First-principles data

crystal; symmetry; case; functional; remark; electron effective mass m* [m₀]; lab value
alpha-PbO2-type SnO2; Pbcn; under biaxial strain of -4.5% in the (100) plane; SCAN; -; 0.21; unstrained SnO2 (P42/mnm): electron mass = 0.3 m_e (density-of-states)
Mg2VO3; Immm; +1% [010] uniaxial strain; DFT (r2SCAN); -; 0.38; -
Rb2SeBr6; Fm-3m; on the lattice of Rb2SeCl6; hybrid DFT (HSE06); -; 0.30; -
Rb5TaTl2As4; Pnma; -; r2SCAN+rVV10; -; 2.80; -
C4H9N7; P21/m; at p = 2 GPa; rVV10; doubtful; 2.96; -
CaPbHgO4; P2/m; -; DFT (r2SCAN); -; 0.25; -
CF4; C2/c; -; rVV10; -; 0.67; -
Ba2Cu2Cm2Ti2O11; P4/mmm; -; DFT (r2SCAN); -; 1.10; -
Pb3Sn3Se2S4; P1; -; DFT (LDA); doubtful; 0.24; -
CdHfGeO5; C2/c; -; DFT (r2SCAN); -; 0.39; -
LaYAl2O6; R32; -; DFT (r2SCAN); -; 1.17; -
C2Cl4N3Sb; Cmcm; -; DFT (LDA); -; 0.79; -